DFT results

Mg8NiIn2 [Immm] by r²SCAN → energy above the hull (EAH) 24 meV atom⁻¹, cohesive energy 2.19 eV per atom, density of states at the Fermi energy 0.37 per eV per atom, bare electronic specific heat coefficient γ 9.5 mJ/(mol K²), crystallographic density Dx 3.47 g/cm3
B8 O3 Sc7 [P-3m1] by r2SCAN, harmonic → upper-to-lower edge frequency ratio of the lowest phonon band gap (r2SCAN, 1 if no gap) 1.02, vibrational zero-point energy at the r²SCAN level 82.6 meV atom⁻¹, S_vib(298 K, r2SCAN) 230 J/(mol K)